| Formula | Space group | Method | Volume of the unit cell [Å³] | Number of atoms in the cell | Volume per atom [Å³] |
|---|---|---|---|---|---|
| MnSn2 (manganese distannide) | I4/mcm | revTPSS | 225.4 | 12 | 18.78 |